Simulation summary

## ScFe4Ru (F-43m)
DFT (r2SCAN) results
elastic constant (C11): 287 GPa
elastic constant (C12): 118 GPa
elastic constant (C44): 91.4 GPa

## BaTe2 (I4/mcm), H_i
r2SCAN+rVV10 with HSE06 band edges results
remark: further charges may be stable
zero phonon line (electron capture at charge +1): 0.80 eV
relaxation energy (electron capture at charge +1): 0.62 eV
mean phonon energy (electron capture at charge +1): 11 meV
lower bound on the Huang Rhys factor (electron capture at charge +1): 54.4
classical barrier to nonradiative capture (electron capture at charge +1): 0.01 eV

## InPt6Ti (P4/mmm)
DFT (r2SCAN) results
states at the Fermi level: 0.53 per eV per atom

## Mo6RbSe7 (R-3)
DFT (r2SCAN) results
plasma frequency: 0.89 eV
rms Fermi velocity: 1.32 ×10⁵ m/s
resistivity times mean free path: 99.3 ×10⁻¹⁶ Ω m²
lowest plasma frequency: 0.33 eV
highest plasma frequency: 1.06 eV
resistivity times mean free path along best axis: 71.8 ×10⁻¹⁶ Ω m²